{"formula": "monoclinic CoInTiSe3", "sg": "P21/m", "xc": "DFT-r2SCAN", "distance to the next valence band of its spin [eV]": 0.03}
{"formula": "tetragonal Mg6NiCrO8", "sg": "P4/mmm", "xc": "r²SCAN+U", "distance to the next valence band of its spin [eV]": 1.78}
{"formula": "monoclinic Ca2EuRuO6", "sg": "Pc", "xc": "DFT-r2SCAN", "distance to the next valence band of its spin [eV]": 0.00}
{"formula": "LiBiCoF6", "sg": "P-31c", "xc": "r²SCAN+U", "distance to the next valence band of its spin [eV]": 0.00}
{"formula": "NiCr3(PO4)4", "sg": "Pm", "xc": "r²SCAN+U", "distance to the next valence band of its spin [eV]": 0.00}
{"formula": "monoclinic LaPmBr5", "sg": "P21/m", "xc": "r²SCAN+rVV10", "distance to the next valence band of its spin [eV]": 0.00}
{"formula": "C14H22Cl4N2NiO10", "sg": "P-1", "xc": "r²SCAN+rVV10", "distance to the next valence band of its spin [eV]": 0.16, "distance to the valence top of the other spin [eV]": 0.22}
{"formula": "trigonal molybdenum trichloride", "sg": "P-31c", "xc": "r²SCAN+U+rVV10", "distance to the next valence band of its spin [eV]": 0.00}
{"formula": "triclinic Mn9Te8", "sg": "P1", "xc": "r²SCAN+rVV10", "distance to the next valence band of its spin [eV]": 0.17}
{"formula": "monoclinic nickel molybdate", "sg": "P21/c", "xc": "r²SCAN+U", "distance to the next valence band of its spin [eV]": 0.01}
{"formula": "triclinic BaCaCo2Fe2O7", "sg": "P1", "xc": "r²SCAN+U", "distance to the next valence band of its spin [eV]": 0.02}
{"formula": "monoclinic Fe2SbCl8", "sg": "C2/m", "xc": "r²SCAN+U+rVV10", "distance to the next valence band of its spin [eV]": 0.52}
{"formula": "KMnBr2Cl", "sg": "P4/mmm", "xc": "r²SCAN+U+rVV10", "distance to the next valence band of its spin [eV]": 0.01}
{"formula": "tetragonal Ba2MnSe2F2", "sg": "P-4m2", "xc": "DFT-r2SCAN", "distance to the next valence band of its spin [eV]": 0.00}
{"formula": "inverse spinel copper(II) gallate", "sg": "Imma", "xc": "DFT-r2SCAN", "distance to the next valence band of its spin [eV]": 0.03}
{"formula": "Bi2MnF8", "sg": "C2/m", "xc": "r²SCAN+U", "distance to the next valence band of its spin [eV]": 0.26}